Calculated properties

Within WC, trizinc diantimonide (Zn3Sb2) (Pn-3m) is found to have a conventional cell volume of 247.0 Å³ and a number of atoms in the cell of 10. V4ZnGeC2 (P-6m2) was studied in r2SCAN, where its unit cell volume (8 atoms) equals 94.49 Å³. Within PBEsol, As4GaIn4Sb (Imm2) is found to have a unit cell volume (20 atoms) of 565.2 Å³. CaCuTeF (P4/nmm) was studied in r2SCAN, where its volume of the unit cell (Z = 2) equals 150.6 Å³ and its volume per atom equals 18.82 Å³. Ta5NbC2N4 (Amm2) was studied in MACE-MPA-0 (machine-learned potential), where its volume of the conventional unit cell equals 276.3 Å³ and its number of formula units Z equals 2. InGa4Al2As7 (R3m) was studied in PBEsol, where its unit cell volume (hexagonal axes) equals 988.3 Å³, its number of atoms in the cell equals 42 and its volume per atom equals 23.53 Å³. Within r2SCAN, intermetallic ScCu4Zn2Al (R-3m) is found to have a unit-cell volume (hexagonal axes) of 327.1 Å³ and a number of atoms in the cell of 24. the potassium platinum iodide K3PtI (P-6m2) was studied in r2SCAN+rVV10, where its volume of the conventional unit cell (Z = 1) equals 181.2 Å³ and its volume per atom equals 36.24 Å³. Within PBEsol, intermetallic UNi4In (F-43m) is found to have a cell volume of 331.7 Å³, a number of formula units Z of 4 and a volume per atom of 13.82 Å³. intermetallic Nb3Tc4Ga2 (I4/mmm) was studied in r2SCAN, where its unit cell volume (18 atoms) equals 277.9 Å³. FeB-type titanium monosilicide (Pnma) was studied in PBE, where its volume of the conventional unit cell (8 atoms) equals 119.3 Å³. intermetallic YCoIn4 (Cmcm) was studied in r2SCAN, where its cell volume V equals 523.9 Å³ and its number of formula units Z equals 4. Within PBEsol, Sc4AlN5 (R-3m) is found to have a unit cell volume (hexagonal axes, 30 atoms) of 317.4 Å³. AsNi2Se (P-6m2) was studied in r2SCAN, where its unit-cell volume equals 58.76 Å³ and its number of atoms in the cell equals 4. sinoite (disilicon dinitride oxide) was studied in r2SCAN, where its cell volume V (20 atoms) equals 237.4 Å³ and its volume per atom equals 11.87 Å³. Within r2SCAN+U, Co2(AsO4)(OH) (Cc) is found to have a cell volume of 410.0 Å³, a number of atoms in the cell of 36 and a volume per atom of 11.39 Å³. cubic perovskite F3RbV was studied in PBEsol, where its unit cell volume equals 70.80 Å³ and its number of formula units Z equals 1. Within r2SCAN+rVV10, the lead gallium fluoride PbGaF7 (Imma) is found to have a unit cell volume of 542.2 Å³ and a number of formula units Z of 4. Within PBEsol, the yttrium indium nitride YInN2 (Pmmn) is found to have a volume of the unit cell of 107.2 Å³, a number of atoms in the cell of 8 and a volume per atom of 13.40 Å³. 3R-MoSSe (R3m) was studied in PBE+D3(BJ), where its volume of the conventional unit cell (hexagonal axes) equals 164.6 Å³ and its number of formula units Z equals 3. the tantalum molybdenum selenide TaMo3Se8 (P-6m2) was studied in PBE+D3(BJ), where its unit cell volume equals 241.6 Å³, its number of atoms in the cell equals 12 and its volume per atom equals 20.13 Å³. Within HSE06, intermetallic Au5Cu3 (I4mm) is found to have a unit-cell volume (16 atoms) of 249.4 Å³ and a volume per atom of 15.59 Å³. the silver tin antimonide AgSnSb (F-43m) was studied in HSE06, where its cell volume V (Z = 4) equals 315.5 Å³ and its volume per atom equals 26.29 Å³. the lanthanum oxide La4O (Pm-3m) was studied in LDA, where its volume of the conventional unit cell (Z = 1) equals 134.3 Å³. LiO (P42/mmc) was studied in PBEsol, where its volume of the conventional unit cell equals 41.60 Å³, its number of atoms in the cell equals 4 and its volume per atom equals 10.40 Å³. Within rMS-RPBEl, intermetallic CaLaZn (I4mm) is found to have a conventional cell volume (6 atoms) of 188.7 Å³. the strontium titanium osmium oxide Sr2TiOsO6 (Fm-3m) was studied in SCAN+rVV10, where its unit-cell volume (Z = 4) equals 481.2 Å³. the lanthanum yttrium tantalum oxide LaYTa2O8 (C2) was studied in MACE-MPA-0+D3(BJ) (machine-learned potential), where its unit cell volume equals 314.0 Å³, its number of atoms in the cell equals 24 and its volume per atom equals 13.08 Å³. As3In4P (I-42m) was studied in PET-OMat-S (machine-learned potential), where its unit cell volume equals 922.4 Å³, its number of formula units Z equals 4 and its volume per atom equals 28.82 Å³. intermetallic Sc5Ga3 (P63/mcm) was studied in r2SCAN, where its volume of the conventional unit cell equals 336.0 Å³ and its number of atoms in the cell equals 16. Within r2SCAN, BaZnAl3 (I4mm) is found to have a volume of the conventional unit cell of 227.1 Å³ and a number of atoms in the cell of 10. the lead cadmium tin telluride PbCdSnTe3 (Imm2) was studied in PBEsol, where its unit cell volume equals 365.7 Å³ and its number of formula units Z equals 2.